O6SnTi2 (space group P-31m) was studied in r2SCAN+U+rVV10, where its shear modulus equals 121 GPa and its Young's modulus equals 308 GPa.